RhAg2Au6 (Immm) by r2SCAN → mean distance from Ag to its 12 nearest neighbours 2.895 Å